DFT results

r²SCAN+rVV10 with HSE06 band edges run on hexagonal ordered W0.5Mo0.5S2 (P-6m2, hexagonal), Re(W) defect finished: ZPL energy for hole capture by the 0 charge state = 1.09 eV, dFC (hole capture, initial charge state 0) = 0.20 eV, average phonon energy for hole capture in charge state 0 = 20 meV, lower-bound estimate of the Huang–Rhys parameter S for hole trapping in charge state 0 = 9.7, classical hole capture barrier (q = 0) = 1.03 eV, emission peak energy for radiative hole capture in charge state 0 = 0.90 eV
MS2 run on orthorhombic GeCl2F2 (Fdd2, orthorhombic) finished: calculated smallest valence-to-conduction band gap at the same k-point = 5.122 eV
LDA run on monoclinic SnCdAg2S4 (Pm, monoclinic), uniaxial strain ∥ [100]: +4.5% finished: calculated bandgap = 0.00 eV
HSE06 run on monoclinic Ag2CO3 (silver carbonate) (P21/m, monoclinic), shear strain of +0.75% between the [001] and [010] directions finished: lowest optical phonon frequency at Γ (imaginary shown as negative) = 18.73 1/cm
r²SCAN with HSE06 band edges run on orthorhombic InBi2AgS5 (Cmc21, orthorhombic), Mg(In) defect (remark: further charges may be stable) finished: E(+/-) - E_VBM = 0.08 eV, E_CBM - E(+/-) = 1.78 eV
r²SCAN run on interface between Cr3Si and ZnSe(110) finished: interfacial energy = 2.34 J/m²
Boltzmann equation in PET-OMat, on a structure that the potential relaxed and DFT didn't run on Ni2SiO4 (Fd-3m), temperature: 300 (remark: without scattering by spins) finished: b-axis lattice thermal conductivity at 300 K (machine-learned interatomic potential, phonon BTE) = 24.73 W/(m K), κph ∥ c (300 K, BTE, ML potential) = 24.73 W/(m K)
r²SCAN run on orthorhombic CoSc3Ge2 (101) (Pnma, orthorhombic) finished: surface energy = 1.19 J/m²